DFT results

Crystal & Space group & Theory & Result \\
\hline
TaFe2S3 & P21/m, no. 11 & r²SCAN + SOC & orbital moments (spins along b, Ta) -0.051 μB \\
Bi2Eu2RbCs & P4mm, no. 99 & r²SCAN + SOC & orbital moments (spins along c, Eu) -0.063 μB \\
TiMnAu4 & P4/mmm & r²SCAN + SOC & orbital moments (spins along a, Ti) -0.006 μB \\
LaIr2O6 & P-31m & r²SCAN + SOC & orbital moments (spins along c, Ir) 0.138 μB; orbital moments (spins along [1 −1 0], Ir) 0.198 μB \\
NiCo3Y2P4 & P-4m2, no. 115 & r²SCAN + SOC & orbital moments (spins along c, Ni) 0.020 μB; orbital moments (spins along a, Ni) 0.004 μB \\
RuSr3NaO6 & R-3c, no. 167 & r²SCAN + SOC & orbital moments (spins along c, O) 0.003 μB; orbital moments (spins along a, O) 0.003 μB \\
FeMnV6 & Pm-3, no. 200 & r²SCAN + SOC & orbital moments (spins along a, V) -0.007 μB; orbital moments (spins along a, Fe) 0.034 μB \\
BiFeO3 & P4mm & r²SCAN + SOC & orbital moments (spins along c, Fe) 0.012 μB; orbital moments (spins along a, Fe) 0.015 μB \\
Zn2Ir4FeHf & P4/mmm, no. 123 & r²SCAN + SOC & orbital moments (spins along c, Hf) 0.000 μB; orbital moments (spins along c, Fe) 0.090 μB \\
AlCo6Sc12 & Im-3, no. 204 & r²SCAN + SOC & orbital moments (spins along a, Sc) -0.003 μB; orbital moments (spins along a, Co) 0.033 μB \\
Zn2Rh4MnTi & P4/mmm, no. 123 & r²SCAN + SOC & orbital moments (spins along b, Rh) -0.013 μB; orbital moments (spins along a, Rh) 0.000 μB \\
AlAu4Mn2Mg & P4/mmm, no. 123 & r²SCAN + SOC & orbital moments (spins along c, Au) 0.012 μB; orbital moments (spins along a, Au) 0.013 μB \\
ZnV2Te4 & I41/amd & r²SCAN + SOC & orbital moments (spins along c, V) -0.040 μB; orbital moments (spins along a, V) -0.029 μB \\
rhombohedral chromium trichloride & R-3, no. 148 & r²SCAN + SOC & orbital moments (spins along a, Cr) -0.017 μB \\
TiNiAgS3 & P21/m, no. 11 & r²SCAN + SOC & orbital moments (spins along b, Ag) 0.003 μB; orbital moments (spins along b, Ni) 0.049 μB; orbital moments (spins along b, Ti) -0.005 μB \\
ScFeCo4 & F-43m & r²SCAN + SOC & orbital moments (spins along a, Sc) -0.016 μB; orbital moments (spins along a, Fe) 0.075 μB; orbital moments (spins along a, Co) 0.087 μB \\
RuVAs & P-62m, no. 189 & r²SCAN + SOC & orbital moments (spins along a, Ru) 0.007 μB; orbital moments (spins along [120], Ru) 0.002 μB \\
Co2TiScSb2 & Pmn21, no. 31 & r²SCAN + SOC & orbital moments (spins along a, Ti) -0.001 μB; orbital moments (spins along b, Ti) -0.003 μB \\
InRh2CoSc4 & R-3m, no. 166 & r²SCAN + SOC & orbital moments (spins along c, Co) 0.044 μB; orbital moments (spins along a, Co) 0.044 μB \\
Cr3Ni2Rh3 & Immm & r²SCAN + SOC & orbital moments (spins along b, Ni) 0.008 μB; orbital moments (spins along c, Ni) 0.012 μB \\
RhCoGe2 & Pmc21, no. 26 & r²SCAN + SOC & orbital moments (spins along c, Co) 0.042 μB \\
Co5FeHf6 & Immm, no. 71 & r²SCAN + SOC & orbital moments (spins along a, Fe) 0.021 μB; orbital moments (spins along c, Fe) 0.021 μB \\
Ti2MnTe6 & P-3m1, no. 164 & r²SCAN + SOC & orbital moments (spins along c, Mn) 0.062 μB; orbital moments (spins along a, Mn) 0.054 μB \\
Ni9Cr2Ti & P4/mmm, no. 123 & r²SCAN + SOC & orbital moments (spins along c, Ti) -0.003 μB; orbital moments (spins along a, Ti) -0.004 μB \\